r²SCAN + SOC run on Ca4BiAsO (I4mm), holes finished: Seebeck coefficient at 600 K (doping 1e+18 per cm³) = 493 μV/K, Seebeck coefficient at 600 K (doping 1e+19 per cm³) = 299 μV/K, Seebeck coefficient at 600 K (doping 1e+20 per cm³) = 133 μV/K, Seebeck coefficient at 600 K (doping 1e+21 per cm³) = 57 μV/K
HSE06 + SOC run on In3AsSe3 (Cm), hole carriers finished: Seebeck coefficient at 600 K (doping 1e+18 per cm³) = 645 μV/K, Seebeck coefficient at 600 K (doping 1e+19 per cm³) = 447 μV/K, Seebeck coefficient at 600 K (doping 1e+20 per cm³) = 249 μV/K, Seebeck coefficient at 600 K (doping 1e+21 per cm³) = 57 μV/K
r²SCAN + SOC run on NdIrSi3 (I4mm), hole carriers (remark: The undoped crystal's own electrons and holes change the coefficient by 10 μV/K or more up to 10²¹ per cm³ at 300 K, up to 10²¹ at 600 K and up to 10²¹ at 900 K, and the second set's often at heavier doping and lower temperature too. Those values hang on the overlap, and on giving electrons and holes the same relaxation time. In the DFT code and without spin-orbit coupling, HSE06 gives these bands no gap) finished: Seebeck coefficient at 600 K (doping 1e+18 per cm³) = 4 μV/K, Seebeck coefficient at 600 K (doping 1e+19 per cm³) = 4 μV/K, Seebeck coefficient at 600 K (doping 1e+20 per cm³) = 4 μV/K, Seebeck coefficient at 600 K (doping 1e+21 per cm³) = 6 μV/K
HSE06 + SOC run on Ba3YInS6 (R-3c), hole carriers finished: Seebeck coefficient at 600 K (doping 1e+18 per cm³) = 751 μV/K, Seebeck coefficient at 600 K (doping 1e+19 per cm³) = 552 μV/K, Seebeck coefficient at 600 K (doping 1e+20 per cm³) = 355 μV/K, Seebeck coefficient at 600 K (doping 1e+21 per cm³) = 163 μV/K
HSE06 + SOC run on Ag2AuAlF6 (C2/m), electrons finished: Seebeck coefficient at 600 K (doping 1e+18 per cm³) = -669 μV/K, Seebeck coefficient at 600 K (doping 1e+19 per cm³) = -471 μV/K, Seebeck coefficient at 600 K (doping 1e+20 per cm³) = -277 μV/K, Seebeck coefficient at 600 K (doping 1e+21 per cm³) = -108 μV/K
HSE06 + SOC run on CaSn2F6 (P-1), electrons finished: Seebeck coefficient at 600 K (doping 1e+18 per cm³) = -647 μV/K, Seebeck coefficient at 600 K (doping 1e+19 per cm³) = -449 μV/K, Seebeck coefficient at 600 K (doping 1e+20 per cm³) = -258 μV/K, Seebeck coefficient at 600 K (doping 1e+21 per cm³) = -108 μV/K
HSE06 + SOC run on RbBe2P3O10 (C2/c), electrons as charge carriers finished: Seebeck coefficient at 600 K (doping 1e+18 per cm³) = -503 μV/K, Seebeck coefficient at 600 K (doping 1e+19 per cm³) = -308 μV/K, Seebeck coefficient at 600 K (doping 1e+20 per cm³) = -131 μV/K
HSE06 + SOC run on hexagonal perovskite Ba5Nb4O15, electrons as charge carriers finished: Seebeck coefficient at 600 K (doping 1e+18 per cm³) = -706 μV/K, Seebeck coefficient at 600 K (doping 1e+19 per cm³) = -508 μV/K, Seebeck coefficient at 600 K (doping 1e+20 per cm³) = -319 μV/K, Seebeck coefficient at 600 K (doping 1e+21 per cm³) = -160 μV/K
r²SCAN + SOC run on Li3BO3 (lithium orthoborate) (P21/c), electrons as charge carriers finished: Seebeck coefficient at 600 K (doping 1e+18 per cm³) = -543 μV/K, Seebeck coefficient at 600 K (doping 1e+19 per cm³) = -347 μV/K, Seebeck coefficient at 600 K (doping 1e+20 per cm³) = -164 μV/K
HSE06 + SOC run on Ba4Ti3O10 (Fmm2), electrons as charge carriers finished: Seebeck coefficient at 600 K (doping 1e+18 per cm³) = -652 μV/K, Seebeck coefficient at 600 K (doping 1e+19 per cm³) = -454 μV/K, Seebeck coefficient at 600 K (doping 1e+20 per cm³) = -256 μV/K, Seebeck coefficient at 600 K (doping 1e+21 per cm³) = -93 μV/K
HSE06 + SOC run on Zn2GaPN4 (I-4), electrons as charge carriers finished: Seebeck coefficient at 600 K (doping 1e+18 per cm³) = -435 μV/K, Seebeck coefficient at 600 K (doping 1e+19 per cm³) = -242 μV/K, Seebeck coefficient at 600 K (doping 1e+20 per cm³) = -86 μV/K
r²SCAN + SOC run on La3YO6 (Ia-3), electrons as charge carriers finished: Seebeck coefficient at 600 K (doping 1e+18 per cm³) = -531 μV/K, Seebeck coefficient at 600 K (doping 1e+19 per cm³) = -334 μV/K, Seebeck coefficient at 600 K (doping 1e+20 per cm³) = -154 μV/K, Seebeck coefficient at 600 K (doping 1e+21 per cm³) = -41 μV/K
r²SCAN + SOC run on BaHf(BO3)2 (R-3c), electrons as charge carriers finished: Seebeck coefficient at 600 K (doping 1e+18 per cm³) = -617 μV/K, Seebeck coefficient at 600 K (doping 1e+19 per cm³) = -419 μV/K, Seebeck coefficient at 600 K (doping 1e+20 per cm³) = -227 μV/K, Seebeck coefficient at 600 K (doping 1e+21 per cm³) = -77 μV/K
DFT-HSE06 run on ErAgSn (P63mc), electrons as charge carriers finished: Seebeck coefficient at 600 K (doping 1e+18 per cm³) = -20 μV/K, Seebeck coefficient at 600 K (doping 1e+19 per cm³) = -20 μV/K, Seebeck coefficient at 600 K (doping 1e+20 per cm³) = -21 μV/K, Seebeck coefficient at 600 K (doping 1e+21 per cm³) = -22 μV/K
HSE06 + SOC run on Pb2As3O6Br (P21/m), holes finished: Seebeck coefficient at 600 K (doping 1e+18 per cm³) = 717 μV/K, Seebeck coefficient at 600 K (doping 1e+19 per cm³) = 519 μV/K, Seebeck coefficient at 600 K (doping 1e+20 per cm³) = 322 μV/K, Seebeck coefficient at 600 K (doping 1e+21 per cm³) = 140 μV/K
r²SCAN + SOC run on Ca3Mg2Cu2As4 (P-3m1), electrons as charge carriers (remark: The undoped crystal's own electrons and holes change the coefficient by 10 μV/K or more up to 10¹⁸ per cm³ at 600 K and up to 10¹⁹ at 900 K, and the second set's often at heavier doping and lower temperature too. Those values, of which some even have their sign reversed, hang on the gap, and on giving electrons and holes the same relaxation time. r2SCAN usually makes a gap too narrow. HSE06 gives these bands a gap of 0.87 eV) finished: Seebeck coefficient at 600 K (doping 1e+18 per cm³) = -393 μV/K, Seebeck coefficient at 600 K (doping 1e+19 per cm³) = -436 μV/K, Seebeck coefficient at 600 K (doping 1e+20 per cm³) = -248 μV/K, Seebeck coefficient at 600 K (doping 1e+21 per cm³) = -111 μV/K
r²SCAN + SOC run on BiPdSbO6 (P312), electrons as charge carriers (remark: The undoped crystal's own electrons and holes change the coefficient by 10 μV/K or more up to 10¹⁸ per cm³ at 900 K, and the second set's often at heavier doping and lower temperature too. Those values hang on the gap, and on giving electrons and holes the same relaxation time. r2SCAN usually makes a gap too narrow. HSE06 gives these bands a gap of 1.62 eV) finished: Seebeck coefficient at 600 K (doping 1e+18 per cm³) = -511 μV/K, Seebeck coefficient at 600 K (doping 1e+19 per cm³) = -316 μV/K, Seebeck coefficient at 600 K (doping 1e+20 per cm³) = -143 μV/K, Seebeck coefficient at 600 K (doping 1e+21 per cm³) = -70 μV/K
HSE06 + SOC run on Ba2Sc2O5 (Pbam), electrons as charge carriers finished: Seebeck coefficient at 600 K (doping 1e+18 per cm³) = -618 μV/K, Seebeck coefficient at 600 K (doping 1e+19 per cm³) = -421 μV/K, Seebeck coefficient at 600 K (doping 1e+20 per cm³) = -233 μV/K, Seebeck coefficient at 600 K (doping 1e+21 per cm³) = -82 μV/K
HSE06 + SOC run on BaBiO(AsO4) (P-1), electrons as charge carriers finished: Seebeck coefficient at 600 K (doping 1e+18 per cm³) = -681 μV/K, Seebeck coefficient at 600 K (doping 1e+19 per cm³) = -483 μV/K, Seebeck coefficient at 600 K (doping 1e+20 per cm³) = -289 μV/K, Seebeck coefficient at 600 K (doping 1e+21 per cm³) = -111 μV/K
HSE06 + SOC run on K2Au2SnS4 (P-1), hole carriers finished: Seebeck coefficient at 600 K (doping 1e+18 per cm³) = 610 μV/K, Seebeck coefficient at 600 K (doping 1e+19 per cm³) = 412 μV/K, Seebeck coefficient at 600 K (doping 1e+20 per cm³) = 220 μV/K, Seebeck coefficient at 600 K (doping 1e+21 per cm³) = 62 μV/K
r²SCAN + SOC run on C (carbon) (R-3m), electrons as charge carriers (remark: The undoped crystal's own electrons and holes change the coefficient by 10 μV/K or more up to 10²⁰ per cm³ at 300 K, up to 10²⁰ at 600 K and up to 10²⁰ at 900 K, and the second set's often at heavier doping and lower temperature too. Those values hang on the overlap, and on giving electrons and holes the same relaxation time. r2SCAN can close a real gap. HSE06 gives these bands no gap) finished: Seebeck coefficient at 600 K (doping 1e+18 per cm³) = -5 μV/K, Seebeck coefficient at 600 K (doping 1e+19 per cm³) = -11 μV/K, Seebeck coefficient at 600 K (doping 1e+20 per cm³) = -51 μV/K
HSE06 + SOC run on MgGa2TeO6 (C2/c), electrons as charge carriers finished: Seebeck coefficient at 600 K (doping 1e+18 per cm³) = -616 μV/K, Seebeck coefficient at 600 K (doping 1e+19 per cm³) = -418 μV/K, Seebeck coefficient at 600 K (doping 1e+20 per cm³) = -225 μV/K, Seebeck coefficient at 600 K (doping 1e+21 per cm³) = -69 μV/K
r²SCAN + SOC run on chalcopyrite copper aluminum sulfide (I-42d), hole carriers finished: Seebeck coefficient at 600 K (doping 1e+18 per cm³) = 727 μV/K, Seebeck coefficient at 600 K (doping 1e+19 per cm³) = 529 μV/K, Seebeck coefficient at 600 K (doping 1e+20 per cm³) = 338 μV/K, Seebeck coefficient at 600 K (doping 1e+21 per cm³) = 180 μV/K
HSE06 + SOC run on NaH2AsO4·H2O (P21/m), electrons as charge carriers finished: Seebeck coefficient at 600 K (doping 1e+18 per cm³) = -503 μV/K, Seebeck coefficient at 600 K (doping 1e+19 per cm³) = -307 μV/K, Seebeck coefficient at 600 K (doping 1e+20 per cm³) = -132 μV/K